| crystal | symmetry | theory | remark | result |
|---|---|---|---|---|
| Y2Mo4O15 | P2_1/c, no. 14 | r2SCAN | - | elastic constant (C44) 39.6 GPa; elastic constant (C55) 25.0 GPa; elastic constant (C66) 33.4 GPa; elastic constant (C15) -10.5 GPa; elastic constant (C25) -6.7 GPa; elastic constant (C35) -4.9 GPa |
| Mg30ZnCrO32 | P4/mmm, no. 123 | r2SCAN+U | - | elastic constant (C11) 285 GPa; elastic constant (C12) 118 GPa; elastic constant (C13) 101 GPa; elastic constant (C33) 296 GPa; elastic constant (C44) 148 GPa; elastic constant (C66) 153 GPa |
| Bi3AsTe2 | C2/c, no. 15 | r2SCAN+rVV10 | - | elastic constant (C11) 95.1 GPa; elastic constant (C12) 29.8 GPa; elastic constant (C13) 52.7 GPa; elastic constant (C22) 61.1 GPa; elastic constant (C23) 41.8 GPa; elastic constant (C33) 54.4 GPa |
| Ba2IrAu | P21/m | r2SCAN | - | elastic constant (C11) 44.5 GPa; elastic constant (C12) 28.2 GPa; elastic constant (C13) 26.1 GPa; elastic constant (C22) 91.1 GPa; elastic constant (C23) 30.4 GPa; elastic constant (C33) 60.3 GPa |
| LuWO4Cl | P-1 | r2SCAN | - | elastic constant (C44) 32.8 GPa; elastic constant (C55) 23.6 GPa; elastic constant (C66) 44.4 GPa; elastic constant (C14) -4.3 GPa; elastic constant (C15) -6.7 GPa; elastic constant (C16) 16.6 GPa |
| La2MgPd3Sn4 | P-4m2, no. 115 | r2SCAN | - | elastic constant (C11) 131 GPa; elastic constant (C12) 47.3 GPa; elastic constant (C13) 77.9 GPa; elastic constant (C33) 119 GPa; elastic constant (C44) 34.2 GPa; elastic constant (C66) 33.9 GPa |
| La3Cu4Zn7 | C2/m, no. 12 | r2SCAN | - | elastic constant (C44) 33.5 GPa; elastic constant (C55) 27.5 GPa; elastic constant (C66) 24.5 GPa; elastic constant (C15) -7.8 GPa; elastic constant (C25) -5.8 GPa; elastic constant (C35) 6.2 GPa |
| KCu4AsS4 | P2_1, no. 4 | r2SCAN | - | elastic constant (C46) 6.3 GPa |
| La5Pd6 | Cmmm, no. 65 | r2SCAN | - | elastic constant (C11) 98.8 GPa; elastic constant (C12) 69.6 GPa; elastic constant (C13) 66.0 GPa; elastic constant (C22) 92.6 GPa; elastic constant (C23) 51.6 GPa; elastic constant (C33) 100 GPa |
| InGaSn5 | P4/mmm, no. 123 | r2SCAN | elastically unstable | elastic constant (C11) 49.6 GPa; elastic constant (C12) 52.7 GPa; elastic constant (C13) 44.9 GPa; elastic constant (C33) 59.6 GPa; elastic constant (C44) 3.2 GPa; elastic constant (C66) 12.4 GPa |
| Ti3NbAl2N2 | P3m1 | r2SCAN | - | elastic constant (C11) 324 GPa; elastic constant (C12) 101 GPa; elastic constant (C13) 101 GPa; elastic constant (C33) 325 GPa; elastic constant (C44) 139 GPa; elastic constant (C14) -4.7 GPa |
| SrVO3 | P-1 | r2SCAN+U | - | elastic constant (C11) 155 GPa; elastic constant (C12) 39.6 GPa; elastic constant (C13) 55.3 GPa; elastic constant (C22) 106 GPa; elastic constant (C23) 61.3 GPa; elastic constant (C33) 109 GPa |
| CoAsO4 | C2/m | r2SCAN+U+rVV10 | - | elastic constant (C46) -79.7 GPa |
| Y4ZnSeS2 | P2/m, no. 10 | r2SCAN | - | elastic constant (C46) 22.4 GPa |
| Zr2MnIr4Si3 | P-4m2, no. 115 | r2SCAN | - | elastic constant (C11) 299 GPa; elastic constant (C12) 164 GPa; elastic constant (C13) 180 GPa; elastic constant (C33) 287 GPa; elastic constant (C44) 54.6 GPa; elastic constant (C66) 106 GPa |
| LuZrSb | I4/mmm | r2SCAN | - | elastic constant (C11) 119 GPa; elastic constant (C12) 71.6 GPa; elastic constant (C13) 56.7 GPa; elastic constant (C33) 176 GPa; elastic constant (C44) 42.3 GPa; elastic constant (C66) 65.2 GPa |
| BaAu3In4 | P4/mmm, no. 123 | r2SCAN | - | elastic constant (C11) 99.0 GPa; elastic constant (C12) 37.7 GPa; elastic constant (C13) 55.3 GPa; elastic constant (C33) 95.5 GPa; elastic constant (C44) 26.1 GPa; elastic constant (C66) 19.1 GPa |
| Ag2Zn3F8 | C2/m, no. 12 | r2SCAN | - | elastic constant (C44) 14.7 GPa; elastic constant (C55) 6.1 GPa; elastic constant (C66) 2.5 GPa; elastic constant (C15) -3.3 GPa; elastic constant (C25) -1.7 GPa; elastic constant (C35) -1.9 GPa |
| LaFe2GeP | I4mm, no. 107 | r2SCAN | - | elastic constant (C11) 193 GPa; elastic constant (C12) 50.9 GPa; elastic constant (C13) 68.9 GPa; elastic constant (C33) 86.9 GPa; elastic constant (C44) 77.0 GPa; elastic constant (C66) 70.5 GPa |
| Li2La2Ge3 | Cmcm, no. 63 | r2SCAN | - | elastic constant (C11) 124 GPa; elastic constant (C12) 30.9 GPa; elastic constant (C13) 43.9 GPa; elastic constant (C22) 138 GPa; elastic constant (C23) 25.3 GPa; elastic constant (C33) 102 GPa |
| La4RhSi3 | Pmm2, no. 25 | r2SCAN | - | elastic constant (C11) 97.5 GPa; elastic constant (C12) 51.0 GPa; elastic constant (C13) 60.0 GPa; elastic constant (C22) 108 GPa; elastic constant (C23) 52.3 GPa; elastic constant (C33) 64.5 GPa |
| clinoenstatite (MgSiO3) | - | r2SCAN | - | elastic constant (C46) -11.5 GPa |
| GdYO2 | R-3m, no. 166 | r2SCAN | - | elastic constant (C11) 169 GPa; elastic constant (C12) 60.2 GPa; elastic constant (C13) 75.3 GPa; elastic constant (C33) 261 GPa; elastic constant (C44) 41.6 GPa; elastic constant (C14) -8.0 GPa |
| CaRu6P4 | P-6m2, no. 187 | r2SCAN | - | elastic constant (C11) 390 GPa; elastic constant (C12) 146 GPa; elastic constant (C13) 182 GPa; elastic constant (C33) 329 GPa; elastic constant (C44) 114 GPa |
| C4H4Br2CuN8O6 | P2_1/c, no. 14 | r2SCAN+rVV10 | - | elastic constant (C44) 13.5 GPa; elastic constant (C55) 11.0 GPa; elastic constant (C66) 49.1 GPa; elastic constant (C15) 7.0 GPa; elastic constant (C25) -4.6 GPa; elastic constant (C35) 0.2 GPa |
| tetradymite (Bi14Te13S8) | - | r2SCAN+rVV10 | - | elastic constant (C15) 6.7 GPa |
| HfZrNiP | P21/m | r2SCAN | - | elastic constant (C44) 124 GPa; elastic constant (C55) 93.9 GPa; elastic constant (C66) 111 GPa; elastic constant (C15) -3.3 GPa; elastic constant (C25) 3.6 GPa; elastic constant (C35) -13.3 GPa |
| MgBeSi2P4 | I-4 | r2SCAN | - | elastic constant (C16) -0.1 GPa |
| Bi12O16F5 | P-1, no. 2 | r2SCAN | - | elastic constant (C45) -2.3 GPa; elastic constant (C46) 1.4 GPa; elastic constant (C56) 12.0 GPa |
| UCo | I213 | r2SCAN | - | elastic constant (C11) 390 GPa; elastic constant (C12) 122 GPa; elastic constant (C44) 45.6 GPa |
| Li8SiO6 | P6_3cm, no. 185 | r2SCAN | - | elastic constant (C11) 162 GPa; elastic constant (C12) 42.9 GPa; elastic constant (C13) 48.8 GPa; elastic constant (C33) 156 GPa; elastic constant (C44) 68.9 GPa |
| ZnSnF4 | P-1, no. 2 | r2SCAN | - | elastic constant (C11) 73.0 GPa; elastic constant (C12) 21.4 GPa; elastic constant (C13) 21.7 GPa; elastic constant (C22) 76.2 GPa; elastic constant (C23) 17.2 GPa; elastic constant (C33) 69.3 GPa |